Task: estimate the AM05 result for Ta3Sb (Pm-3n, cubic).
Answer: unit cell volume 143.7 Å³ and number of formula units Z 2

Q: What does LDA give for ordered TaWSe3.5Te0.5 (Cm, monoclinic)?
A: The volume of the conventional unit cell is 494.0 Å³ and the number of atoms in the cell is 24.